Crystal  Space group  Functional  Unit cell volume (Z = 4) [Å³]  Volume per atom [Å³]
α-cristobalite SiO2  P43212  non-SCC DFTB (tight binding)  162.2  13.52